First-principles data

At the r²SCAN level, Ba2AgCuSb2 [P-6m2] shows a conventional cell volume (Z = 1) of 184.0 Å³ and a volume per atom of 30.66 Å³.
At the GGA-PBEsol level, TlNa2Bi [Pmmn] shows a cell volume V of 220.0 Å³ and a number of formula units Z of 2.
At the GGA-PBE level, CoAuSe4 [P21/c] shows a unit cell volume (Z = 2) of 235.8 Å³ and a volume per atom of 19.65 Å³.
At the vdW-DF level, PbAs2O6 [P-31m, #162] shows a volume of the conventional unit cell (Z = 1) of 126.3 Å³.
According to r²SCAN, the sodium gold germanide Na3AuGe4 [Pmmn, #59] has a volume of the conventional unit cell of 377.6 Å³ and a number of atoms in the cell of 16.
According to HSE06, perovskite YVO3 [Pnma, #62] has a unit cell volume of 223.8 Å³ and a number of formula units Z of 4.
According to WC, Ag2PbO2 [C2/c] (remark: doubtful: it relaxed to a cell whose proportions differ from the given one's by over 8%) has a unit-cell volume (Z = 4) of 342.0 Å³ and a volume per atom of 17.10 Å³.
According to LDA, the cesium copper bismuth chloride CsCu2BiCl6 [R-3, #148] has a unit cell volume (hexagonal axes, 30 atoms) of 915.9 Å³ and a volume per atom of 30.53 Å³.
According to r²SCAN, the sodium lithium indium germanide NaLiInGe [P-3m1, #164] has a unit cell volume of 173.8 Å³ and a number of formula units Z of 2.
According to GGA-PBEsol, NbTa2W5 intermetallic [Pm, #6] has a conventional cell volume (Z = 1) of 130.1 Å³ and a volume per atom of 16.26 Å³.
According to r²SCAN, TiFeRh2 [Fm-3m] has a volume of the unit cell of 222.9 Å³ and a number of formula units Z of 4.
At the GGA-PBE level, GaIn3N4 [Pmm2] shows a conventional cell volume (8 atoms) of 115.4 Å³.
According to r2SCAN+U, Li2AlMoO4 [P4122] has a unit-cell volume of 293.8 Å³ and a number of atoms in the cell of 32.
At the SevenNet-l3i5 (machine-learned potential) level, Ba3In2O6 [I4/mmm] shows a unit cell volume (22 atoms) of 398.6 Å³ and a volume per atom of 18.12 Å³.
According to MACE-MPA-0 (machine-learned potential), the scandium platinum oxide Sc3PtO [Pm-3m, #221] has a conventional cell volume (5 atoms) of 82.64 Å³.
At the r²SCAN level, Ti2PdPt intermetallic [P4/mmm, #123] shows a volume of the unit cell (4 atoms) of 61.56 Å³.
At the r²SCAN level, the praseodymium tantalum nitride PrTa2N4 [Cmcm, #63] shows a conventional cell volume (28 atoms) of 345.0 Å³.
According to r²SCAN, Nb3Cd intermetallic [P4/nmm, #129] has a cell volume V of 150.6 Å³ and a number of atoms in the cell of 8.
According to HSE06+D3, Ag2TeI6 [R-3, #148] has a volume of the unit cell (hexagonal axes, 27 atoms) of 992.0 Å³.
At the r2SCAN-L level, CrFe2Al [F-43m] shows a volume of the conventional unit cell (Z = 4) of 199.1 Å³ and a volume per atom of 12.45 Å³.
At the r2SCAN+SOC level, Sr3Pd7Al2 intermetallic [R-3m, #166] shows a unit cell volume (hexagonal axes) of 701.8 Å³, a number of atoms in the cell of 36 and a volume per atom of 19.49 Å³.
According to MACE-MPA-0 (machine-learned potential), wolframite-type ScTaO4 has a conventional cell volume (Z = 2) of 143.7 Å³.
According to rev-vdW-DF2, SiWO4 [P-4m2, #115] has a volume of the unit cell of 73.34 Å³ and a number of formula units Z of 1.
At the r2SCAN+rVV10 level, the strontium lead mercury chloride SrPbHgCl6 [P-31c, #163] shows a unit cell volume of 532.4 Å³ and a number of atoms in the cell of 18.